Simulation summary

crystal & space group & theory & result \\
\hline
Bi4Sb2Se3Te6 & Cm & PET-OMAD-S+D3(BJ) (machine-learned potential) & unit cell volume 877.2 Å³; number of formula units Z 2 \\
NpRu & Pm-3m & PBE & unit cell volume 38.26 Å³; number of formula units Z 1 \\
L10 CuNi & - & r²SCAN & unit cell volume (Z = 1) 21.73 Å³ \\
AgRuBa$_{2}$C & P4/mmm, no. 123 & LDA & conventional cell volume 123.8 Å³; number of formula units Z 1 \\
Hf$_{6}$CuBi$_{6}$S$_{19}$Cl$_{5}$ & P2$_{1}$/m, no. 11 & r2SCAN+rVV10 & volume of the conventional unit cell (74 atoms) 1765 Å³ \\
MgTeO4 & Pbcn & r²SCAN & volume of the conventional unit cell (Z = 4) 273.4 Å³ \\
NiZrP & P6$_{3}$/mmc, no. 194 & r²SCAN & unit cell volume (6 atoms) 88.32 Å³ \\
Mo$_{6}$B$_{3}$C & Amm2, no. 38 & r²SCAN & unit-cell volume (20 atoms) 224.5 Å³ \\
MgCa$_{2}$S$_{3}$ & P-3m1, no. 164 & MACE-MPA-0 (machine-learned potential) & cell volume V 128.6 Å³; number of atoms in the cell 6 \\
NbZrAl$_{4}$O$_{10}$ & Amm2, no. 38 & PBEsol & unit-cell volume (32 atoms) 351.6 Å³; volume per atom 10.99 Å³ \\
SnPbO$_{2}$ & P4mm, no. 99 & LDA & unit cell volume 71.58 Å³; number of formula units Z 1 \\
Ga$_{3}$InN$_{4}$ & P3m1, no. 156 & PBE & unit cell volume 102.4 Å³; number of formula units Z 1 \\
TmNaO$_{2}$ & I4$_{1}$/amd, no. 141 & PBE & unit-cell volume (16 atoms) 216.4 Å³; volume per atom 13.52 Å³ \\
Ni$_{5}$As & C2/m, no. 12 & r²SCAN & cell volume V 265.2 Å³; number of atoms in the cell 24; volume per atom 11.05 Å³ \\
Bi$_{2}$Pd$_{3}$Sr & C2/m, no. 12 & r²SCAN & cell volume V (24 atoms) 547.4 Å³ \\
MoZrSi$_{2}$ & Pmm2, no. 25 & PBEsol & cell volume (4 atoms) 64.26 Å³ \\